[r2SCAN+U] VSb₃(PO₄)₆ (space group P1, No. 1): root-mean-square displacement of V along one axis at 0 K = 0.038 Å, root-mean-square displacement of Sb along one axis at 0 K = 0.030 Å, root-mean-square displacement of P along one axis at 0 K = 0.039 Å, root-mean-square displacement of O along one axis at 0 K = 0.059 Å
[DFT (r2SCAN)] BaIr₂P₂ (space group I4/mmm, No. 139): root-mean-square displacement of Ba along one axis at 0 K = 0.041 Å, root-mean-square displacement of Ir along one axis at 0 K = 0.030 Å, root-mean-square displacement of P along one axis at 0 K = 0.046 Å
[r2SCAN+U] Cr₃(PO₄)₂ (space group P2₁/c, No. 14): root-mean-square displacement of Cr along one axis at 0 K = 0.044 Å, root-mean-square displacement of P along one axis at 0 K = 0.039 Å, root-mean-square displacement of O along one axis at 0 K = 0.056 Å
[r2SCAN+rVV10] Ba₂GeSe₄ (space group Ama2, No. 40): root-mean-square displacement of Ba along one axis at 0 K = 0.046 Å, root-mean-square displacement of Ge along one axis at 0 K = 0.043 Å, root-mean-square displacement of Se along one axis at 0 K = 0.048 Å
[DFT (r2SCAN)] 6H-BaRuO₃ (space group P6₃/mmc, No. 194): root-mean-square displacement of Ba along one axis at 0 K = 0.036 Å, root-mean-square displacement of Ru along one axis at 0 K = 0.030 Å, root-mean-square displacement of O along one axis at 0 K = 0.062 Å
[r2SCAN+U] LiMnVF₆ (space group P321, No. 150): root-mean-square displacement of Li along one axis at 0 K = 0.087 Å, root-mean-square displacement of Mn along one axis at 0 K = 0.045 Å, root-mean-square displacement of V along one axis at 0 K = 0.040 Å, root-mean-square displacement of F along one axis at 0 K = 0.063 Å
[DFT (r2SCAN)] B-Ta₂O₅: root-mean-square displacement of Ta along one axis at 0 K = 0.027 Å, root-mean-square displacement of O along one axis at 0 K = 0.054 Å
[DFT (r2SCAN)] B-Nb₂O₅ (space group C2/c, No. 15): root-mean-square displacement of Nb along one axis at 0 K = 0.033 Å, root-mean-square displacement of O along one axis at 0 K = 0.056 Å
[r2SCAN+U] Mg2FeO4 (space group Cmmm): root-mean-square displacement of Mg along one axis at 0 K = 0.049 Å, root-mean-square displacement of Fe along one axis at 0 K = 0.033 Å, root-mean-square displacement of O along one axis at 0 K = 0.050 Å
[DFT (r2SCAN)] jadeite (NaAlSi₂O₆) (space group C2/c, No. 15): root-mean-square displacement of Na along one axis at 0 K = 0.062 Å, root-mean-square displacement of Al along one axis at 0 K = 0.043 Å, root-mean-square displacement of Si along one axis at 0 K = 0.039 Å, root-mean-square displacement of O along one axis at 0 K = 0.053 Å
[r2SCAN+rVV10] Na₂PbI₄ (space group Cmmm, No. 65): root-mean-square displacement of Na along one axis at 0 K = 0.080 Å, root-mean-square displacement of Pb along one axis at 0 K = 0.043 Å, root-mean-square displacement of I along one axis at 0 K = 0.049 Å
[DFT (r2SCAN)] Sm₃GaO₆ (space group Cmc2₁, No. 36): root-mean-square displacement of Sm along one axis at 0 K = 0.031 Å, root-mean-square displacement of Ga along one axis at 0 K = 0.037 Å, root-mean-square displacement of O along one axis at 0 K = 0.055 Å
[r2SCAN+U] RbMnF₄·H₂O (space group C2/c, No. 15): root-mean-square displacement of Rb along one axis at 0 K = 0.055 Å, root-mean-square displacement of Mn along one axis at 0 K = 0.045 Å, root-mean-square displacement of O along one axis at 0 K = 0.076 Å, root-mean-square displacement of H along one axis at 0 K = 0.145 Å, root-mean-square displacement of F along one axis at 0 K = 0.072 Å
[DFT (r2SCAN)] CaZnP (space group C2/m, No. 12): root-mean-square displacement of Ca along one axis at 0 K = 0.052 Å, root-mean-square displacement of Zn along one axis at 0 K = 0.047 Å, root-mean-square displacement of P along one axis at 0 K = 0.051 Å
[r2SCAN+rVV10] Sr3BiN (space group Pm-3m): root-mean-square displacement of Sr along one axis at 0 K = 0.046 Å, root-mean-square displacement of Bi along one axis at 0 K = 0.036 Å, root-mean-square displacement of N along one axis at 0 K = 0.062 Å
[r2SCAN+rVV10] BaMnSiSe₄ (space group P2₁/m, No. 11): root-mean-square displacement of Ba along one axis at 0 K = 0.043 Å, root-mean-square displacement of Mn along one axis at 0 K = 0.055 Å, root-mean-square displacement of Si along one axis at 0 K = 0.049 Å, root-mean-square displacement of Se along one axis at 0 K = 0.048 Å
[DFT (r2SCAN)] Cs₂LiAsO₄ (space group Cmc2₁, No. 36): root-mean-square displacement of Cs along one axis at 0 K = 0.047 Å, root-mean-square displacement of Li along one axis at 0 K = 0.083 Å, root-mean-square displacement of As along one axis at 0 K = 0.041 Å, root-mean-square displacement of O along one axis at 0 K = 0.069 Å
[r2SCAN+U] Sr₄CrTaO₈ (space group Cmmm, No. 65): root-mean-square displacement of Sr along one axis at 0 K = 0.040 Å, root-mean-square displacement of Cr along one axis at 0 K = 0.035 Å, root-mean-square displacement of Ta along one axis at 0 K = 0.026 Å, root-mean-square displacement of O along one axis at 0 K = 0.059 Å
[DFT (r2SCAN)] LaMgAuP₂ (space group P3m1, No. 156): root-mean-square displacement of La along one axis at 0 K = 0.035 Å, root-mean-square displacement of Mg along one axis at 0 K = 0.059 Å, root-mean-square displacement of Au along one axis at 0 K = 0.042 Å, root-mean-square displacement of P along one axis at 0 K = 0.050 Å
[DFT (r2SCAN)] Cd₂OSe (space group Cmc2₁, No. 36): root-mean-square displacement of Cd along one axis at 0 K = 0.046 Å, root-mean-square displacement of O along one axis at 0 K = 0.061 Å, root-mean-square displacement of Se along one axis at 0 K = 0.048 Å
[DFT (r2SCAN)] FrCaH₃ (space group Pm-3m, No. 221): root-mean-square displacement of Fr along one axis at 0 K = 0.041 Å, root-mean-square displacement of Ca along one axis at 0 K = 0.054 Å, root-mean-square displacement of H along one axis at 0 K = 0.161 Å
[r2SCAN+U] elpasolite Cs₂KCrF₆: root-mean-square displacement of Cs along one axis at 0 K = 0.046 Å, root-mean-square displacement of K along one axis at 0 K = 0.055 Å, root-mean-square displacement of Cr along one axis at 0 K = 0.041 Å, root-mean-square displacement of F along one axis at 0 K = 0.071 Å
[DFT (r2SCAN)] Sr3In(BO3)3 (space group R-3): root-mean-square displacement of Sr along one axis at 0 K = 0.041 Å, root-mean-square displacement of In along one axis at 0 K = 0.033 Å, root-mean-square displacement of B along one axis at 0 K = 0.052 Å, root-mean-square displacement of O along one axis at 0 K = 0.059 Å
[DFT (r2SCAN)] hcp Ru: root-mean-square displacement of Ru along one axis at 0 K = 0.030 Å
[DFT (r2SCAN)] AlB2-type CrB₂: root-mean-square displacement of Cr along one axis at 0 K = 0.038 Å, root-mean-square displacement of B along one axis at 0 K = 0.052 Å
[r2SCAN+rVV10] zinc-blende CdSe (space group F-43m, No. 216): root-mean-square displacement of Cd along one axis at 0 K = 0.048 Å, root-mean-square displacement of Se along one axis at 0 K = 0.046 Å
[DFT (r2SCAN)] Y2Sn5 (space group Pmmn): root-mean-square displacement of Y along one axis at 0 K = 0.040 Å, root-mean-square displacement of Sn along one axis at 0 K = 0.040 Å
[DFT (r2SCAN)] VPt8 (space group I4/mmm): root-mean-square displacement of V along one axis at 0 K = 0.044 Å, root-mean-square displacement of Pt along one axis at 0 K = 0.029 Å
[DFT (r2SCAN)] ZnScGaO₄ (space group R3m, No. 160): root-mean-square displacement of Zn along one axis at 0 K = 0.041 Å, root-mean-square displacement of Sc along one axis at 0 K = 0.043 Å, root-mean-square displacement of Ga along one axis at 0 K = 0.035 Å, root-mean-square displacement of O along one axis at 0 K = 0.053 Å
[DFT (r2SCAN)] Al2S3 (space group Cc): root-mean-square displacement of Al along one axis at 0 K = 0.053 Å, root-mean-square displacement of S along one axis at 0 K = 0.054 Å
[DFT (r2SCAN)] ZnP2N4 (space group R-3): root-mean-square displacement of Zn along one axis at 0 K = 0.039 Å, root-mean-square displacement of P along one axis at 0 K = 0.036 Å, root-mean-square displacement of N along one axis at 0 K = 0.050 Å